formula & symmetry & functional & result \\
\hline
orthorhombic Al3 Ga1 Mn1 O7 & Cmme, orthorhombic & PBE+U & cell volume V (Z = 4) 593.3 Å³ \\
B20 RuSi & - & DFT (PBEsol) & unit-cell volume 103.1 Å³; number of formula units Z 4; volume per atom 12.88 Å³ \\
antifluorite K2Se & Fm-3m & BLYP & volume of the unit cell (Z = 4) 485.3 Å³; volume per atom 40.44 Å³ \\
rhombohedral Al1 As2 In6 P5 & R3m, rhombohedral & DFT (PBEsol) & volume of the conventional unit cell (hexagonal axes, 42 atoms) 1067 Å³ \\
InS & Pnnm & r2SCAN meta-GGA & unit cell volume 199.0 Å³; number of atoms in the cell 8 \\
Ga2Te3 & Cc & DFT-LDA & unit cell volume (20 atoms) 594.2 Å³ \\
monoclinic C5 Hf3 Mo1 V1 & Cm, monoclinic & DFT (PBEsol) & conventional cell volume (20 atoms) 221.5 Å³ \\
tetragonal ordered Si0.5Ge0.5 & I-4m2, tetragonal & PBEsol+SOC & unit cell volume 66.56 Å³; number of atoms in the cell 4; volume per atom 16.64 Å³ \\